Q: What does r2SCAN+rVV10 give for orthorhombic C$_7$H$_6$BrCl (space group Pna2$_1$)?
A: The mean Bader charge (C) is -0.01 e, the mean Bader charge (H) is 0.08 e, the mean Bader charge (Br) is -0.09 e and the mean Bader charge (Cl) is -0.32 e.

Task: estimate the r2SCAN+rVV10 result for Y2Se3 (space group C2/m).
Answer: mean Bader charge (Y) 1.96 e and mean Bader charge (Se) -1.31 e

Task: estimate the DFT (r2SCAN) result for trigonal La$_6$FeGe$_2$S$_{14}$ (space group P3).
Answer: mean Bader charge (La) 1.95 e, mean Bader charge (Fe) 1.10 e, mean Bader charge (Ge) 1.44 e and mean Bader charge (S) -1.12 e

Task: estimate the DFT (r2SCAN) result for MgZrPd2Ga2 (space group P-3m1).
Answer: mean Bader charge (Mg) 1.60 e, mean Bader charge (Zr) 1.54 e, mean Bader charge (Pd) -1.34 e and mean Bader charge (Ga) -0.24 e

Q: What does DFT (r2SCAN) give for K2Be2Si3O9 (space group P21/c)?
A: The mean Bader charge (K) is 0.88 e, the mean Bader charge (Be) is 1.77 e, the mean Bader charge (Si) is 3.33 e and the mean Bader charge (O) is -1.70 e.

Q: What does DFT (r2SCAN) give for Mn2Co2IrPtGa2 (space group P-4m2)?
A: The mean Bader charge (Mn) is 0.80 e, the mean Bader charge (Co) is 0.01 e, the mean Bader charge (Ir) is -1.36 e, the mean Bader charge (Pt) is -1.34 e and the mean Bader charge (Ga) is 0.55 e.

Q: What does r2SCAN+rVV10 give for rhombohedral cesium silver antimonide Cs$_5$AgSb$_2$ (space group R$\bar{3}$m)?
A: The mean Bader charge (Cs) is 0.67 e, the mean Bader charge (Ag) is -0.47 e and the mean Bader charge (Sb) is -1.43 e.

Q: What does r2SCAN+rVV10 give for triclinic C$_{12}$H$_{28}$O$_4$P$_2$PtS$_4$ (space group P$\bar{1}$)?
A: The mean Bader charge (Pt) is 0.26 e, the mean Bader charge (H) is 0.03 e, the mean Bader charge (C) is 0.13 e, the mean Bader charge (P) is 2.65 e, the mean Bader charge (O) is -1.35 e and the mean Bader charge (S) is -0.64 e.

Task: estimate the DFT (r2SCAN) result for hexagonal La-Cu-Al compound La$_2$CuAl$_3$ (space group P6$_3$/mmc).
Answer: mean Bader charge (La) 1.02 e, mean Bader charge (Cu) -1.03 e and mean Bader charge (Al) -0.34 e

Q: What does DFT (r2SCAN) give for monoclinic Cs$_2$NaFe(CN)$_6$ (space group P2$_1$/c)?
A: The mean Bader charge (Cs) is 0.91 e, the mean Bader charge (Na) is 0.90 e, the mean Bader charge (Fe) is 1.22 e, the mean Bader charge (C) is 0.81 e and the mean Bader charge (N) is -1.46 e.

Q: What does DFT (r2SCAN) give for trigonal Ni-Pd-Zn compound NiPd$_2$Zn$_3$ (space group P$\bar{3}$m1)?
A: The mean Bader charge (Ni) is -0.14 e, the mean Bader charge (Pd) is -0.54 e and the mean Bader charge (Zn) is 0.40 e.

Task: estimate the DFT (r2SCAN) result for Sr2PdPt3As4 (space group P-4m2).
Answer: mean Bader charge (Sr) 1.44 e, mean Bader charge (Pd) -0.28 e, mean Bader charge (Pt) -0.73 e and mean Bader charge (As) -0.10 e

Task: estimate the r2SCAN+rVV10 result for rhombohedral Ac-Rh compound Ac$_2$Rh (space group R$\bar{3}$m).
Answer: mean Bader charge (Ac) 1.01 e and mean Bader charge (Rh) -2.02 e

Q: What does DFT (r2SCAN) give for orthorhombic Ti-Ir-Au compound Ti$_2$IrAu$_2$ (space group Cmmm)?
A: The mean Bader charge (Ti) is 1.44 e, the mean Bader charge (Ir) is -1.63 e and the mean Bader charge (Au) is -0.63 e.

Task: estimate the DFT (r2SCAN) result for Ca2MgPN (space group P4/mmm).
Answer: mean Bader charge (Ca) 1.41 e, mean Bader charge (Mg) 1.61 e, mean Bader charge (P) -2.18 e and mean Bader charge (N) -2.25 e

Q: What does DFT (r2SCAN) give for tetragonal Er-Mg-Sn compound ErMgSn (space group I4/mmm)?
A: The mean Bader charge (Er) is 1.44 e, the mean Bader charge (Mg) is 1.19 e and the mean Bader charge (Sn) is -2.57 e.

Task: estimate the DFT (r2SCAN) result for orthorhombic molybdenum aluminum boride MoAlB$_4$ (space group Immm).
Answer: mean Bader charge (Mo) 0.89 e, mean Bader charge (Al) 2.40 e and mean Bader charge (B) -0.82 e

Q: What does DFT (r2SCAN) give for rhombohedral lithium thallium platinum oxide Li$_3$Tl$_3$PtO$_8$ (space group R$\bar{3}$m)?
A: The mean Bader charge (Li) is 0.91 e, the mean Bader charge (Tl) is 1.50 e, the mean Bader charge (Pt) is 1.60 e and the mean Bader charge (O) is -1.10 e.

Q: What does DFT (r2SCAN) give for Tm (space group Fm-3m)?
A: The mean Bader charge (Tm) is 0.05 e.

Q: What does r2SCAN+rVV10 give for Ba8BiSb3I4 (space group R-3m)?
A: The mean Bader charge (Ba) is 1.34 e, the mean Bader charge (Bi) is -1.80 e, the mean Bader charge (Sb) is -1.86 e and the mean Bader charge (I) is -0.85 e.

Task: estimate the DFT (r2SCAN) result for monoclinic barium silver sulfide BaAg$_8$S$_5$ (space group P2$_1$/m).
Answer: mean Bader charge (Ag) 0.33 e, mean Bader charge (Ba) 1.52 e and mean Bader charge (S) -0.84 e

Task: estimate the DFT (r2SCAN) result for omega-Nb (space group P6/mmm).
Answer: mean Bader charge (Nb) 0.00 e

Task: estimate the DFT (r2SCAN) result for orthorhombic Ce$_2$(CN$_2$)NCl (space group Cmmm).
Answer: mean Bader charge (Ce) 1.96 e, mean Bader charge (C) 1.77 e, mean Bader charge (N) -1.63 e and mean Bader charge (Cl) -0.80 e

Q: What does r2SCAN+U give for tetragonal rubidium barium neptunium oxide Rb$_2$BaNp$_2$O$_7$ (space group I4/mmm)?
A: The mean Bader charge (Rb) is 0.85 e, the mean Bader charge (Ba) is 1.60 e, the mean Bader charge (Np) is 2.66 e and the mean Bader charge (O) is -1.23 e.